DFT results

1. rock-salt potassium chloride (space group #225): PET-OMat-S (machine-learned potential) unit cell volume 260.4 Å³, number of atoms in the cell 8
2. SrCaNI (space group P63mc): DFT (LDA) unit cell volume (8 atoms) 184.3 Å³
3. NH4CsAg2Cd2I8 (space group P222): r2SCAN+rVV10 unit cell volume 567.5 Å³, number of formula units Z 1, volume per atom 31.53 Å³
4. cubic RhSeY (space group #216): rSCAN volume of the unit cell 249.1 Å³, number of formula units Z 4
5. InGaAlSb3 (space group Imm2): DFT-PBEsol volume of the conventional unit cell (12 atoms) 367.2 Å³
6. monoclinic Au3Pd6V (space group #11): DFT-r2SCAN cell volume V 311.0 Å³, number of formula units Z 2
7. tetragonal HfN3NbZr (space group #107): DFT-PBEsol conventional cell volume 134.8 Å³, number of formula units Z 2
8. InGa2Sb3 (space group P3m1): DFT-PBEsol volume of the conventional unit cell (6 atoms) 183.6 Å³
9. hexagonal AgAu2Pt (space group #187): EAM (force field) volume of the unit cell (Z = 1) 66.02 Å³
10. orthorhombic BiI3Se3Y2 (space group #59): r2SCAN+D4 cell volume (18 atoms) 655.4 Å³, volume per atom 36.41 Å³
11. monoclinic AlIn3N10Sc6 (space group #6): DFT-PBEsol unit cell volume 226.8 Å³, number of formula units Z 1
12. tetragonal PbS4SnTl2 (space group #121): r2SCAN+rVV10 unit cell volume (Z = 2) 425.6 Å³
13. zinc-blende AlP (space group F-43m): DFT-PBEsol unit cell volume (8 atoms) 164.3 Å³
14. hexagonal B6Co19Nd5 (space group #191): DFT-PBE unit cell volume (30 atoms) 375.0 Å³, volume per atom 12.50 Å³
15. monoclinic lithium azide (space group #12): DFT-r2SCAN cell volume 85.52 Å³, number of atoms in the cell 8
16. Ga4AlAsBi4 (space group R3m): DFT-r2SCAN unit cell volume (hexagonal axes, 30 atoms) 905.7 Å³, volume per atom 30.19 Å³